CsKSbH (space group P3m1) | r2SCAN | volume of the conventional unit cell (Z = 1) 154.5 Å³
cubic InN | HSE06 | cell volume 123.9 Å³ | number of formula units Z 4
Ba2PdAuP2 (space group P-6m2) | PBEsol | unit cell volume 145.1 Å³ | number of formula units Z 1
VZnGa (space group P63/mmc) | HSE06 (remark: doubtful) | volume of the conventional unit cell (Z = 2) 90.57 Å³ | volume per atom 15.09 Å³
kesterite Cu$_{2}$ZnSnSe$_{4}$ | PBEsol | unit-cell volume 363.6 Å³ | number of atoms in the cell 16 | volume per atom 22.73 Å³
La$_{5}$Ni$_{24}$Rh$_{2}$Ir$_{6}$ (space group P6/mmm) | r2SCAN | unit cell volume 524.7 Å³ | number of formula units Z 1
ordered Hf$_{0.8}$Ti$_{0.2}$N (space group R$\bar{3}$m) | r2SCAN | cell volume (hexagonal axes, 30 atoms) 336.0 Å³ | volume per atom 11.20 Å³
Ti$_{5}$VNiPd (space group Pmm2) | PBEsol | conventional cell volume (8 atoms) 117.0 Å³
Ba$_{3}$Fe$_{2}$PbS$_{9}$ (space group P$\bar{3}$m1) | HSE06 | unit cell volume 370.5 Å³ | number of formula units Z 1
AgCuZnSiS$_{4}$ (space group I$\bar{4}$) | HSE06 | volume of the unit cell 313.8 Å³ | number of formula units Z 2 | volume per atom 19.61 Å³
Sc$_{2}$NiPtSb$_{2}$ (space group P$\bar{4}$m2) | WC | conventional cell volume (Z = 1) 119.4 Å³ | volume per atom 19.89 Å³
Sn$_{3}$Pb$_{6}$Si (space group R3m) | PBEsol | unit cell volume (hexagonal axes) 1106 Å³ | number of formula units Z 3 | volume per atom 36.87 Å³
V$_{3}$As$_{2}$Se$_{3}$ (space group C2/m) | r²SCAN+rVV10 | volume of the conventional unit cell (64 atoms) 1122 Å³ | volume per atom 17.53 Å³
BaRuO2S (space group P4/mmm) | PBEsol | volume of the conventional unit cell (5 atoms) 78.30 Å³
VWC$_{2}$ (space group P6$_{3}$/mmc) | r2SCAN | conventional cell volume (16 atoms) 154.1 Å³
MgTiRhAl (space group F-43m) | LDA | unit cell volume 233.3 Å³ | number of formula units Z 4 | volume per atom 14.58 Å³
BeCdSn$_{2}$P$_{4}$ (space group I$\bar{4}$) | r2SCAN | conventional cell volume (Z = 2) 360.5 Å³ | volume per atom 22.53 Å³
Ca2CuGe (space group Amm2) | PBEsol | unit cell volume 191.6 Å³ | number of formula units Z 2
YNi3Be2 (space group P6/mmm) | r²SCAN+rVV10 | conventional cell volume 72.36 Å³ | number of formula units Z 1
SiGe$_{7}$ (space group Cm) | PET-OMAD-S (machine-learned potential) | volume of the conventional unit cell 357.7 Å³ | number of formula units Z 2 | volume per atom 22.35 Å³
Fe$_{2}$CoAl (space group Immm) | r2SCAN | unit-cell volume 94.64 Å³ | number of formula units Z 2 | volume per atom 11.83 Å³
HfAuAl (space group P6$_{3}$/mmc) | PBEsol | volume of the unit cell (6 atoms) 105.7 Å³
MnCrGa2 (space group Fm-3m) | PET-OMat-S (machine-learned potential) | unit-cell volume (Z = 4) 218.3 Å³
CaSn$_{2}$Bi (space group P4/mmm) | PBE | unit cell volume (4 atoms) 115.3 Å³